## Hg2As2O7 (space group P-1)
DFT (r2SCAN) results
energy above hull (E<sub>hull</sub>): 27 meV per atom
energy of cohesion: 3.41 eV/atom
theoretical density: 7.02 g/cc
formation energy per atom including spin-orbit coupling: -0.989 eV/atom

## triclinic Cs<sub>4</sub>NaPbNS<sub>3</sub> (space group P-1, #2)
DFT (r2SCAN) results
remark: the magnetic order is undecided
net spin moment: 0.0 μB/atom

## trigonal CaCr<sub>2</sub>As<sub>2</sub> (space group P-3m1, #164)
DFT (PBEsol) results
remark: not the ground state
compression modulus: 57 GPa

## C16H14CoN2O5 (space group P-1)
r2SCAN+rVV10 results
C 2p PDOS per atom integrated over occupied states: 2.5
centroid of the occupied C 2p PDOS (E<sub>VBM</sub> = 0): -5.89 eV
O 2p PDOS per atom integrated over occupied states: 4.8
centroid of the occupied O 2p PDOS (E<sub>VBM</sub> = 0): -4.35 eV

## triclinic C<sub>12</sub>H<sub>14</sub>N<sub>4</sub> (space group P-1, #2)
r2SCAN+rVV10 results
remark: without LO-TO splitting
ω<sub>max</sub>(Γ): 3221 1/cm

## monoclinic Ag<sub>2</sub>Zn<sub>2</sub>TeO<sub>6</sub> (space group C2/m, #12), at p = 4 GPa
DFT (PBEsol) results
maximum first-shell Ag–neighbour separation r<sub>max</sub>: 2.090 Å
volume change: -6.162 %

## hexagonal ReIr (space group P-6m2, #187)
DFT (r2SCAN) results
Re-site field-gradient asymmetry parameter: 0.00

## Sr2YTaO6 (space group P21/c), Zr on Y's site, in the growth that favours it most
r2SCAN with HSE06 band edges results
formation energy for E<sub>F</sub> in the middle of the band gap: -1.56 eV

## WO(AsO4) (space group C2/c)
r2SCAN+U results
EFG tensor eigenvalue V<sub>zz</sub> for W: -11.4 ×10²¹ V/m²
W-site field-gradient asymmetry parameter: 0.54
EFG tensor eigenvalue V<sub>zz</sub> for As: 3.28 ×10²¹ V/m²
As-site field-gradient asymmetry parameter: 0.97
magnitude of e²qQ/h at the As site: 24.6 MHz
frequency of the uppermost As NQR line: 14.1 MHz

## kyawthuite (bismuth antimonate) (space group C2/c, #15), Bi on the Sb site
r2SCAN with HSE06 band edges results
remark: further charges may be stable
charge-state transition level (0/−2) referenced to the VBM: 2.94 eV
charge-state transition level (0/−2) under the CBM: 1.36 eV

## Ba3ScNb2O9 (space group P-3m1)
DFT (r2SCAN) results
average QTAIM charge of Ba: 1.57 e
average QTAIM charge of Sc: 2.05 e
average QTAIM charge of Nb: 2.67 e
average QTAIM charge of O: -1.35 e

## monoclinic Mn<sub>3</sub>FeAsP<sub>3</sub> (space group Pm, #6)
DFT (r2SCAN) results
(ρλ)_max (worst transport axis): 63.0 ×10⁻¹⁶ Ω m²